DFT results

Calculations on WNi9Sn2 (P4/mmm) with r²SCAN yield an interband ε2 (0.5 eV) of 43, an interband ε2 (0.75 eV) of 60, an interband ε2 (1 eV) of 63, an interband ε2 (1.25 eV) of 57, an interband ε2 (1.5 eV) of 44 and an interband ε2 (2 eV) of 23.
With vdW-DF3-opt2, we obtain for Li2InI3 (Cmcm) a net moment of 0.00 μB per atom.
Calculations on NbNiGe (I4/mmm) with GGA-PBEsol yield a lowest optical phonon at the zone centre (negative if imaginary) of 120.8 cm⁻¹, a resistivity from phonons at 300 K (in the basal plane) of 47.48 μΩ cm, a resistivity from phonons at 300 K (along c) of 25.14 μΩ cm, an electron-phonon coupling constant λ of 0.251 and an electrons' mean free path at 300 K of 4.586 nm.
Calculations on BaCuSn2S4 (Cmcm) with r²SCAN yield a mean Bader charge (Ba) of 1.48 e, a mean Bader charge (Cu) of 0.48 e, a mean Bader charge (Sn) of 1.20 e and a mean Bader charge (S) of -1.09 e.